DFT results

Zn3BeS4 in I-42m, No. 121, Zn_S, at the chemical potential limit most favorable to the defect / r²SCAN with HSE06 band edges / formation energy with Fermi level at valence band top (charge +2): -0.66 eV / formation energy with Fermi level at valence band top (charge +1): 1.19 eV / formation energy with Fermi level at valence band top (charge 0): 3.34 eV / formation energy with Fermi level at valence band top (charge -1): 6.22 eV / formation energy with Fermi level at valence band top (charge -2): 9.97 eV / formation energy with Fermi level at valence band top (charge -3): 14.87 eV
IrF3 in R-3c, No. 167, V_F, at the chemical potential limit most favorable to the defect / r²SCAN with HSE06 band edges (remark: further charges may be stable) / formation energy with Fermi level at valence band top (charge +1): 2.28 eV / formation energy with Fermi level at valence band top (charge 0): 1.91 eV / formation energy with Fermi level at valence band top (charge -1): 3.53 eV
Ba2YTaO6 in I4/m, interstitial H, in the growth that favours it most / r²SCAN with HSE06 band edges / formation energy with Fermi level at valence band top (charge +1): -1.58 eV / formation energy with Fermi level at valence band top (charge -1): 6.43 eV
Ti2Pt2SnSi in Pm, B on Si's site, site 1a at 0.25 0 0.24, in the growth that favours it most / r²SCAN with HSE06 band edges / formation energy with Fermi level at valence band top (charge +1): 3.08 eV / formation energy with Fermi level at valence band top (charge 0): 3.20 eV / formation energy with Fermi level at valence band top (charge -1): 3.35 eV
Cu2Al2TeS3 in C2, No. 5, Cu_Al, at the chemical potential limit most favorable to the defect / r²SCAN with HSE06 band edges / formation energy with Fermi level at valence band top (charge -2): 3.64 eV / formation energy with Fermi level at valence band top (charge -3): 7.00 eV
Sr2ZnN2 in I4/mmm, No. 139, Zn_Sr, at the chemical potential limit most favorable to the defect / r²SCAN with HSE06 band edges / formation energy with Fermi level at valence band top (charge +2): 3.21 eV / formation energy with Fermi level at valence band top (charge +1): 3.22 eV / formation energy with Fermi level at valence band top (charge 0): 2.39 eV / formation energy with Fermi level at valence band top (charge -1): 4.41 eV / formation energy with Fermi level at valence band top (charge -2): 6.46 eV
CaMgP2O7 in P-1, No. 2, V_Ca, at the chemical potential limit most favorable to the defect / r²SCAN with HSE06 band edges / formation energy with Fermi level at valence band top (charge +2): 3.47 eV / formation energy with Fermi level at valence band top (charge -1): 4.55 eV / formation energy with Fermi level at valence band top (charge -2): 6.93 eV
YScO2Se in P21/m, No. 11, V_O, crystallographic site 2e at (0.97, 0.25, 0.1), synthesis conditions most favoring the defect / r²SCAN with HSE06 band edges (remark: further charges may be stable) / formation energy with Fermi level at valence band top (charge +2): -3.14 eV / formation energy with Fermi level at valence band top (charge +1): -1.27 eV / formation energy with Fermi level at valence band top (charge 0): 0.95 eV
CaMg(AsO4)F in C2/c, As vacancy, in the growth that favours it most / r²SCAN with HSE06 band edges / formation energy with Fermi level at valence band top (charge -3): 18.16 eV / formation energy with Fermi level at valence band top (charge -4): 23.33 eV / formation energy with Fermi level at valence band top (charge -5): 28.97 eV
KCuS in Pnma, No. 62, Cu_i, at the chemical potential limit most favorable to the defect / r²SCAN+rVV10 with HSE06 band edges / formation energy with Fermi level at valence band top (charge +1): -0.01 eV / formation energy with Fermi level at valence band top (charge 0): 2.10 eV / formation energy with Fermi level at valence band top (charge -1): 4.49 eV
MgHgZn2S4 in I-42m, No. 121, Zn_Mg, at the chemical potential limit most favorable to the defect / r²SCAN with HSE06 band edges (remark: further charges may be stable) / formation energy with Fermi level at valence band top (charge +2): -0.18 eV / formation energy with Fermi level at valence band top (charge 0): -0.04 eV
Ca11Al14O32 in C2, Ca on Al's site, site 4c at 0.02 0.13 0.29, in the growth that favours it most / r²SCAN with HSE06 band edges (remark: further charges may be stable) / formation energy with Fermi level at valence band top (charge 0): 3.09 eV / formation energy with Fermi level at valence band top (charge -1): 5.24 eV
zinc-blende GeSi in F-43m, Pd on Ge's site, in the growth that favours it most / r²SCAN with HSE06 band edges (remark: further charges may be stable) / formation energy with Fermi level at valence band top (charge -1): 2.57 eV / formation energy with Fermi level at valence band top (charge -2): 3.62 eV / formation energy with Fermi level at valence band top (charge -3): 5.19 eV
2H-MoS2, K_Mo, at the chemical potential limit most favorable to the defect / r²SCAN+rVV10 with HSE06 band edges (remark: further charges may be stable) / formation energy with Fermi level at valence band top (charge 0): 7.21 eV / formation energy with Fermi level at valence band top (charge -1): 7.60 eV / formation energy with Fermi level at valence band top (charge -2): 8.28 eV / formation energy with Fermi level at valence band top (charge -3): 9.68 eV
Mg2Cd2TeSe3 in C2, No. 5, Se_Te, at the chemical potential limit most favorable to the defect / r²SCAN+rVV10 with HSE06 band edges (remark: Its formation energy is below zero at every Fermi level, so either the crystal takes up this defect in bulk, or a competing phase that would limit it isn't listed) / formation energy with Fermi level at valence band top (charge +2): 0.75 eV / formation energy with Fermi level at valence band top (charge 0): -0.23 eV
Sr3Al2P4 in C2/c, S on P's site, site 8f at 0.16 0.08 0.58, in the growth that favours it most / r²SCAN with HSE06 band edges / formation energy with Fermi level at valence band top (charge +1): -0.36 eV / formation energy with Fermi level at valence band top (charge 0): 1.57 eV
AgHg2AlS4 in I-42m, No. 121, N_S, at the chemical potential limit most favorable to the defect / r²SCAN with HSE06 band edges / formation energy with Fermi level at valence band top (charge +1): 3.34 eV / formation energy with Fermi level at valence band top (charge 0): 3.68 eV / formation energy with Fermi level at valence band top (charge -1): 4.22 eV
SrLaAsSe in R3m, No. 160, O_As, at the chemical potential limit most favorable to the defect / r²SCAN+rVV10 with HSE06 band edges / formation energy with Fermi level at valence band top (charge +1): -0.56 eV / formation energy with Fermi level at valence band top (charge 0): 0.79 eV
GaVO4 in Cmcm, No. 63, Vac_Ga, at the chemical potential limit most favorable to the defect / r²SCAN with HSE06 band edges (remark: further charges may be stable) / formation energy with Fermi level at valence band top (charge +2): 4.74 eV / formation energy with Fermi level at valence band top (charge +1): 5.38 eV / formation energy with Fermi level at valence band top (charge 0): 6.34 eV / formation energy with Fermi level at valence band top (charge -1): 7.71 eV / formation energy with Fermi level at valence band top (charge -2): 9.38 eV / formation energy with Fermi level at valence band top (charge -3): 11.13 eV
BaHf2O5 in C2/m, No. 12, K_Ba, 2a site (0, 0, 0), most favorable growth conditions for the defect / r²SCAN with HSE06 band edges (remark: further charges may be stable) / formation energy with Fermi level at valence band top (charge +1): 0.82 eV / formation energy with Fermi level at valence band top (charge -1): 1.65 eV
rhombohedral Bi2Te3 in R-3m, No. 166, Sn_Bi, at the chemical potential limit most favorable to the defect / r²SCAN+rVV10 with HSE06 band edges (remark: further charges may be stable) / formation energy with Fermi level at valence band top (charge 0): 0.39 eV / formation energy with Fermi level at valence band top (charge -1): 0.47 eV
GaAlSb2 in I-42d, No. 122, C_Sb, at the chemical potential limit most favorable to the defect / r²SCAN+rVV10 with HSE06 band edges / formation energy with Fermi level at valence band top (charge 0): 2.48 eV / formation energy with Fermi level at valence band top (charge -1): 2.50 eV
Mg3HgS4 in Pmn21, No. 31, V_Mg, 4b site (0.25, 0.67, 0.0), under growth conditions most favorable to the defect / r²SCAN with HSE06 band edges (remark: further charges may be stable) / formation energy with Fermi level at valence band top (charge +4): -0.11 eV / formation energy with Fermi level at valence band top (charge +3): -0.11 eV / formation energy with Fermi level at valence band top (charge +2): 0.21 eV / formation energy with Fermi level at valence band top (charge +1): 1.65 eV / formation energy with Fermi level at valence band top (charge 0): 2.61 eV / formation energy with Fermi level at valence band top (charge -1): 3.78 eV
Be2Si2As3P in C2, No. 5, H_i, at the chemical potential limit most favorable to the defect / r²SCAN with HSE06 band edges / formation energy with Fermi level at valence band top (charge +1): 1.19 eV / formation energy with Fermi level at valence band top (charge -1): 3.14 eV
BaCuSi2P3 in P21/m, No. 11, V_Si, at the chemical potential limit most favorable to the defect / r²SCAN with HSE06 band edges (remark: further charges may be stable) / formation energy with Fermi level at valence band top (charge +2): 1.29 eV / formation energy with Fermi level at valence band top (charge +1): 1.74 eV / formation energy with Fermi level at valence band top (charge 0): 1.89 eV / formation energy with Fermi level at valence band top (charge -1): 3.43 eV / formation energy with Fermi level at valence band top (charge -2): 4.51 eV / formation energy with Fermi level at valence band top (charge -3): 5.81 eV
ZnGeAsP in Cc, No. 9, Sb_Ge, at the chemical potential limit most favorable to the defect / r²SCAN with HSE06 band edges / formation energy with Fermi level at valence band top (charge +1): 0.33 eV / formation energy with Fermi level at valence band top (charge 0): 1.57 eV / formation energy with Fermi level at valence band top (charge -1): 3.09 eV / formation energy with Fermi level at valence band top (charge -2): 5.43 eV / formation energy with Fermi level at valence band top (charge -3): 7.22 eV
Sr3(BO3)P in P63/mmc, N on O's site, in the growth that favours it most / r²SCAN with HSE06 band edges (remark: further charges may be stable) / formation energy with Fermi level at valence band top (charge 0): 1.36 eV / formation energy with Fermi level at valence band top (charge -1): 2.43 eV
WMoSeS3 in P3m1, Se vacancy, site 1a at 0 0 0.81, in the growth that favours it most / r²SCAN+rVV10 with HSE06 band edges / formation energy with Fermi level at valence band top (charge 0): 1.48 eV / formation energy with Fermi level at valence band top (charge -1): 2.69 eV
Sr2ZnS3 in Pnma, No. 62, Fe_Zn, at the chemical potential limit most favorable to the defect / r²SCAN with HSE06 band edges / formation energy with Fermi level at valence band top (charge +1): -1.45 eV / formation energy with Fermi level at valence band top (charge 0): 0.01 eV / formation energy with Fermi level at valence band top (charge -1): 2.79 eV
SrBe2N2 in I4/mcm, No. 140, V_Be, at the chemical potential limit most favorable to the defect / r²SCAN with HSE06 band edges / formation energy with Fermi level at valence band top (charge +4): 0.99 eV / formation energy with Fermi level at valence band top (charge +3): 1.08 eV / formation energy with Fermi level at valence band top (charge 0): 3.30 eV / formation energy with Fermi level at valence band top (charge -1): 4.74 eV / formation energy with Fermi level at valence band top (charge -2): 6.55 eV
Y4GeO8 in Pnma, No. 62, Ge_i, at the chemical potential limit most favorable to the defect / r²SCAN with HSE06 band edges (remark: further charges may be stable) / formation energy with Fermi level at valence band top (charge +4): -6.28 eV / formation energy with Fermi level at valence band top (charge +3): -3.75 eV / formation energy with Fermi level at valence band top (charge +2): -1.66 eV / formation energy with Fermi level at valence band top (charge +1): 1.34 eV / formation energy with Fermi level at valence band top (charge 0): 3.99 eV
Mg4Sb2O9 in P-3c1, No. 165, Fe_Mg, 4d site at (1/3, 2/3, 0.31), at the chemical potential limit minimizing the defect formation energy / r²SCAN with HSE06 band edges / formation energy with Fermi level at valence band top (charge +2): -3.20 eV / formation energy with Fermi level at valence band top (charge +1): -2.37 eV / formation energy with Fermi level at valence band top (charge 0): 1.05 eV